Simulation summary

When orthorhombic CdPuTe3Tl (Cmcm) is calculated with r2SCAN+rVV10, the Tl 6s PDOS per atom integrated over occupied states is 1.9, the occupied Tl 6s band centre relative to the VBM is -5.21 eV, the Tl 6p PDOS per atom integrated over occupied states is 1.0, the Cd 4d PDOS per atom integrated over occupied states is 10, the occupied Cd 4d band centre relative to the VBM is -9.02 eV and the Pu 6d PDOS per atom integrated over occupied states is 2.2.

We ran r²SCAN on VPdPt (Cmcm) and found that its V 3d PDOS per atom integrated over occupied states is 3.8, its centroid of the occupied V 3d PDOS (EF = 0) is -1.98 eV, its Pd 4d PDOS per atom integrated over occupied states is 9.3, its centroid of the occupied Pd 4d PDOS (EF = 0) is -3.01 eV, its Pt 5d PDOS per atom integrated over occupied states is 8.9 and its centroid of the occupied Pt 5d PDOS (EF = 0) is -3.98 eV.